Simulation summary

Zn2SnGeP4 (I-4)
functional: CHGNet 0.3.0 (machine-learned potential)
conventional cell volume: 352.1 Å³
number of formula units Z: 2

Sc2CuAl (P4/mmm)
functional: PET-OMat-S (machine-learned potential)
cell volume: 73.49 Å³
number of atoms in the cell: 4

Be2B5C5 (P2_1/m)
functional: r2SCAN
cell volume V: 194.2 Å³
number of formula units Z: 2

LaFe2Ga2 (I4/mmm)
functional: HSE06
volume of the unit cell: 196.1 Å³
number of formula units Z: 2

zincblende strontium monoxide (F-43m)
functional: PBEsol
conventional cell volume: 169.9 Å³
number of atoms in the cell: 8

Ti6Sc2N (P-3m1)
functional: r²SCAN+SOC
unit cell volume: 155.2 Å³
number of atoms in the cell: 9

SrCa3Si8 (C222)
functional: PET-OMAD-S (machine-learned potential)
unit cell volume: 491.7 Å³
number of formula units Z: 2

Mn8Fe6Si4Bi5 (Cmmm)
functional: r2SCAN
cell volume (46 atoms): 747.0 Å³

L12 TiPd3 (Pm-3m)
functional: LDA
cell volume V (4 atoms): 56.32 Å³
volume per atom: 14.08 Å³

CuAu-ordered InGaSb2 (P-4m2)
functional: PBEsol
unit cell volume: 125.5 Å³
number of formula units Z: 1
volume per atom: 31.36 Å³

YZnPS (R-3m)
functional: rVV10
cell volume (hexagonal axes, Z = 6): 534.5 Å³
volume per atom: 22.27 Å³

SnZnO2 (P21/m)
functional: PBE+D3(BJ)
unit cell volume (Z = 2): 120.4 Å³

BaSr (Fd-3m)
functional: PBEsol
volume of the unit cell: 873.0 Å³
number of atoms in the cell: 16

TiTa2Cr6 (I4_1/amd)
functional: r2SCAN
unit cell volume (36 atoms): 486.0 Å³

ZrTc4Ge2 (C2/m)
functional: r2SCAN
cell volume: 222.5 Å³
number of atoms in the cell: 14

LaB2O4Cl (P-1)
functional: r2SCAN
cell volume V (16 atoms): 217.1 Å³

HgB2Si8N8 (P-3m1)
functional: PBEsol+D3(BJ)
unit-cell volume (Z = 1): 345.8 Å³

Ta2Al3 (Fdd2)
functional: r2SCAN
unit-cell volume (40 atoms): 640.3 Å³

EuAgSF (P4/nmm)
functional: r2SCAN
unit cell volume (Z = 2): 146.9 Å³

Ba2CdAs2 (Ibam)
functional: PBEsol
unit cell volume: 635.8 Å³
number of atoms in the cell: 20
volume per atom: 31.79 Å³

HgZn3 (Cmcm)
functional: r2SCAN
unit-cell volume (16 atoms): 279.8 Å³

dicobalt nitride (Pnnm)
functional: PET-OMat-S (machine-learned potential)
unit cell volume (6 atoms): 54.75 Å³
volume per atom: 9.126 Å³

VCl3 (R-3)
functional: r²SCAN+D3
unit-cell volume (hexagonal axes): 553.9 Å³
number of atoms in the cell: 24

vanadium diboride (R-3m)
functional: HSE06
cell volume V (hexagonal axes, 18 atoms): 146.4 Å³

SrPb2AuO6 (Cmmm)
functional: r2SCAN
cell volume: 305.8 Å³
number of formula units Z: 2

BaScGeF (P4/nmm)
functional: SevenNet-0 (machine-learned potential)
unit-cell volume (Z = 2): 201.3 Å³

Y4BSe2S (Cmmm)
functional: HSEsol
unit cell volume (Z = 2): 347.2 Å³

K2TiF6 (Fm-3m)
functional: r2SCAN
unit-cell volume (36 atoms): 560.5 Å³

thallium bismuth ditelluride (R-3m)
functional: PET-OMAD-S (machine-learned potential)
conventional cell volume (hexagonal axes, 12 atoms): 402.9 Å³
volume per atom: 33.57 Å³

KLaPd2O4 (P4/mmm)
functional: r2SCAN
unit cell volume: 117.6 Å³
number of atoms in the cell: 8

CoAu3Sn4 (P-3m1)
functional: r2SCAN
cell volume V (Z = 1): 168.1 Å³

Ni8GeSi7 (Cm)
functional: PBEsol
volume of the conventional unit cell: 383.4 Å³
number of formula units Z: 2